DFT results

| Crystal | Symmetry | System | Functional | Remark | Result | observed |
|---|---|---|---|---|---|---|
| germanium/gallium phosphide heterojunction grown on In0.25Ga0.75P(110) | - | - | HSE06 with spin–orbit coupling | this method failed a lab check: barrier for electrons | conduction band offset Ec(second layer) − Ec(first layer) 0.413 eV | the interface of Ge with GaP: conduction band offset = 0.77 eV (GaP's edge is the higher, (110) face, amorphous Ge on GaP(110), photoemission) |
| KAlTe2 | C2/c, #15 | - | r2SCAN+rVV10 | - | calculated minimum direct band gap with spin-orbit coupling 2.43 eV | - |
| Li4MnBr6F | F-43m, #216 | - | r2SCAN+U+rVV10 | - | reflectance at a wavelength of 450 nm 9 %; reflectance at a wavelength of 550 nm 6 %; reflectance at a wavelength of 633 nm 4 %; reflectance at a wavelength of 650 nm 4 % | - |
| Hf2FeZn | P4/mmm, #123 | - | r2SCAN | - | first-neighbor distance r(Hf–Fe) 2.75 Å; first-neighbor distance r(Hf–Zn) 2.86 Å | - |
| C9H10NO12Tb | P-1, #2 | - | r2SCAN+rVV10 | - | bulk modulus 29 GPa | - |
| HfPtNiZn | F-43m, #216 | under biaxial strain of +1% in the (111) plane | HSE06 | - | volume 15 Å3/atom | - |
| CuBi3O6 | P2/m, #10 | - | PBEsol | - | E_form -1.1 eV atom⁻¹ | - |
| In2SeS | R3m, #160 | - | HSE06@PBE | - | calculated bandgap 1.2 eV | - |
| kesterite-type Cu2ZnSnSe4 | - | Va_{Se} center, under the most favorable growth conditions for the defect | r2SCAN with HSE06 band edges | further charges may be stable | defect formation energy at mid-gap 1.38 eV | - |
| WPd3 | I4/mmm | - | HSE06 | - | volume 15 Å3/atom | - |
| Ga4Al2O9 | P-3c1 | at 600 K | r2SCAN | - | phonon thermal conductivity (κph) 6.0 W/m-K; lattice contribution to thermal conductivity in the isotopically pure limit 6.0 W/m-K; lattice thermal conductivity including grain-boundary scattering (100 nm grains) 4.4 W/m-K; phononic thermal diffusivity 1.5 mm²/s; isochoric volumetric heat capacity 4.06 MJ/(m³ K); heat-capacity-weighted anharmonic phonon linewidth as a percentage of frequency 3.5 | - |
| C9H6BrNO2 | P21/c, #14 | - | r2SCAN with spin–orbit coupling | - | VB spin splitting 0.00 meV; valence-band spin-splitting constant 0.00 eV Å; spin splitting of the conduction band 0.00 meV; conduction-band spin-splitting coefficient α 0.00 eV Å | - |
| LaAlO3(001) | Imma, #74 | - | r2SCAN | - | surface formation energy 1.7 J m⁻² | - |
| Hf3ScTa4Ga4 | I4mm, #107 | - | r2SCAN | - | volume 19 Å3/atom | - |
| BaH2I | Fmmm | - | r2SCAN+rVV10 | - | EFG Vzz (Ba) 7.34 ×10²¹ V/m²; asymmetry parameter of the electric field gradient at Ba 0.01; Ba quadrupolar coupling constant CQ (absolute value) 41.9 MHz; highest Ba NQR frequency 20.9 MHz; EFG Vzz (I) -5.12 ×10²¹ V/m²; asymmetry parameter of the electric field gradient at I 0.20 | - |
| anti-Ruddlesden-Popper Ca4Sb2O | I4/mmm, #139 | La_{Ca} center, 4e Wyckoff site, (x, y, z) = (0, 0, 0.17) | HSE06 | - | (0/+) donor level above the valence band 1.54 eV; (0/+) donor level below the conduction band 0.00 eV | - |
| largely disordered BaMg on amorphous Al2O3 with 2 O/nm² between them | - | - | r2SCAN with HSE06 band edges | a learned potential made the glass; doubtful | p-type Schottky barrier 5.456 eV | - |
| LaSc5Ir4 | P4/mmm, #123 | - | r2SCAN | - | unscreened free-carrier plasma energy ħω_p 3.03 eV; smallest eigenvalue of the unscreened plasma frequency tensor 1.44 eV; energy of the lowest-lying plasmon 12.40 eV; plasmonic figure of merit −ε′/ε″ at 633 nm 0.49; solar absorptivity of the opaque material 38 %; visible transmittance T_vis at a film thickness of 10 nm 32 % | - |
| Ir4Ni | R-3m, #166 | under biaxial strain of -2% in the (0001) plane | PET-OMat-S (machine-learned potential) | - | lowest optical phonon frequency at Γ (imaginary shown as negative) 65.64 cm-1 | - |
| Fr2Li2GeO4 | P-1, #2 | - | r2SCAN | - | electron density-of-states effective mass 0.34 m_0; effective DOS Nc (T = 300 K) 5e+18 per cm³; CB1–CB2 separation 1.57 eV; effective hole mass 5.0 m_0; hole density-of-states effective mass 5.3 m_0; Nv at 300 K 3e+20 per cm³ | - |
| LaNiIn4 | Pmma, #51 | - | r2SCAN | - | EFG Vzz (La) 7.34 ×10²¹ V/m²; asymmetry parameter of the electric field gradient at La 0.19; La quadrupolar coupling constant CQ (absolute value) 36.6 MHz; highest La NQR frequency 7.81 MHz; EFG Vzz (Ni) 1.59 ×10²¹ V/m²; asymmetry parameter of the electric field gradient at Ni 0.39 | - |
| LaIr3Pt2 | P6/mmm | - | PET-OMat-S (machine-learned potential) | - | lowest optical phonon frequency at Γ (imaginary shown as negative) 42.16 cm-1 | - |
| MgCd2ZnO4 | Imma, #74 | - | r2SCAN | - | LTC in the direction of easiest heat flow at 300 K from the phonon Boltzmann equation at the r2SCAN level 5.26 W/m-K | - |
| Pb4Si7C | Pm | - | PBEsol | - | volume 22 Å3/atom | - |
| Ca2MnPtO6 | C2/m, #12 | - | r2SCAN+U | - | bulk modulus 183 GPa | - |
| Sr2Ca2IrO6 | C2, #5 | - | r2SCAN | - | elastic tensor component C46 3.6 GPa | - |
| hexagonal Ru2B3(10-12) covered by hexagonal terbium(10-11) | - | - | r2SCAN+rVV10 | - | separation work 4.09 J m⁻²; minimum distance across the interface d_min 2.50 Å; contact potential Vc -1.83 eV | - |
| MgSn2Se4 | C2/m, #12 | - | r2SCAN+rVV10 | - | mh* along b 0.27 m_0; effective mass of holes at 9° to the a-axis 0.78 m_0; effective mass of holes at 9° to the ab-plane normal 1.8 m_0 | - |
| Y2Te3 | P21/m, #11 | - | r2SCAN+rVV10 | - | 4d-projected electron count per Y site in the occupied bands 1.8; 5s-projected electron count per Te site in the occupied bands 1.7; normalized first moment of the occupied Te 5s projected density of states about the VBM -10.38 eV; 5p-projected electron count per Te site in the occupied bands 4.6; normalized first moment of the occupied Te 5p projected density of states about the VBM -1.94 eV | - |
| cation-ordered orthorhombic ZnTiN2 | - | - | HSE06 | - | calculated direct band gap 3.98 eV | - |
| HfZr2S6 | P-31m, #162 | - | PBEsol | doubtful: it includes the strain energy of another functional's geometry | E_form -1.6 eV atom⁻¹ | - |
| R-3m TlErS2(0001) on P63/mmc MoTe2(0001) | - | - | r2SCAN+rVV10 | - | separation work 0.191 J m⁻²; minimum distance across the interface d_min 3.67 Å; interface dipole -0.0530 eV | - |